Computed values

## B-tantalum pentoxide, biaxially strained by -1% in the (001) plane
HSE06+BSE results
first bright exciton energy EX: 4.441 eV
real part of the complex refractive index at 589 nm with excitonic effects: 2.404
experimental value: unstrained Ta2O5 (phase not stated): refractive index 2.28 (at 400 nm)

## hexagonal gadolinium oxide, shear strain of +1.8% between the [11-20] and [1-100] directions
HSE06+BSE results
remark: doubtful: the k-points may have missed a band edge, or a crossing of bands
first bright exciton energy EX: 5.260 eV